First-principles data

Formula & Space group & Method & Result \\
\hline
YRhSe3 & Cmcm & DFT-r2SCAN & cell volume 412.0 Å³; number of formula units Z 4 \\
Ti$_4$Pt & R-3m & DFT (LDA) & cell volume (hexagonal axes) 226.7 Å³; number of atoms in the cell 15 \\
ZnSn3Nb2O9 & Cm & DFT-r2SCAN & cell volume (30 atoms) 431.7 Å³; volume per atom 14.39 Å³ \\
K$_2$HgTiSe$_4$ & I-42m & MACE-MPA-0+D3(BJ) (machine-learned potential) & cell volume (Z = 2) 429.4 Å³ \\
Ti$_4$InC$_2$Se & P-6m2 & DFT-r2SCAN & cell volume (Z = 1) 114.0 Å³ \\
TaNbN$_2$ & Imm2 & DFT-r2SCAN & cell volume 86.70 Å³; number of formula units Z 2 \\
Ag2Al2Te3Se & C2 & r²SCAN+rVV10 & cell volume 458.6 Å³; number of formula units Z 2 \\
SiGeO$_4$ & Cmmm & DFT-PBE & cell volume (12 atoms) 107.1 Å³ \\
ScZr$_2$Ru$_4$Al & R-3m & DFT-r2SCAN & cell volume (hexagonal axes) 384.5 Å³; number of formula units Z 3 \\
ε-ZrH$_2$ & I4/mmm & DFT-r2SCAN & cell volume 54.96 Å³; number of atoms in the cell 6; volume per atom 9.160 Å³ \\
Na3SeO4F & P-43m & DFT-HSE06 & cell volume (9 atoms) 128.0 Å³ \\
BaSnS$_3$ & C2/m & DFT-r2SCAN & cell volume 525.3 Å³; number of formula units Z 4 \\
Hf3MoN4 & Cmmm & DFT-PBEsol & cell volume 176.6 Å³; number of atoms in the cell 16; volume per atom 11.04 Å³ \\
tetragonal Zn$_2$TiO$_4$ & - & DFT-r2SCAN & cell volume (28 atoms) 301.6 Å³ \\
Pb2CdSe3 & P-3m1 & DFT-PBEsol & cell volume (6 atoms) 157.5 Å³ \\
Cs$_5$AuP$_2$ & P6$_3$/mmc & r²SCAN+rVV10 & cell volume (16 atoms) 630.2 Å³; volume per atom 39.39 Å³ \\
Ta$_2$Ti$_3$Mn & R-3m & DFT-HSE06 & cell volume (hexagonal axes, 18 atoms) 287.0 Å³ \\
In$_2$B$_2$P$_3$Sb & R3m & DFT-PBEsol & cell volume (hexagonal axes) 475.5 Å³; number of atoms in the cell 24 \\
YSc$_8$ & I4/mmm & DFT-r2SCAN & cell volume (18 atoms) 466.6 Å³ \\
Ti$_3$W & Cmcm & PET-OMat-S (machine-learned potential) & cell volume 266.1 Å³; number of atoms in the cell 16 \\
WMo$_3$O$_8$ & Cmmm & revPBE & cell volume 273.4 Å³; number of formula units Z 2 \\
α-PtO$_2$ & P-3m1 & r²SCAN+D4 & cell volume (3 atoms) 34.77 Å³ \\
CsRb$_2$MnO$_4$ & I-4 & r²SCAN+rVV10 & cell volume 364.4 Å³; number of formula units Z 2; volume per atom 22.77 Å³ \\
Au$_2$SiTe$_2$Se & Imm2 & r²SCAN+rVV10 & cell volume 327.2 Å³; number of formula units Z 2 \\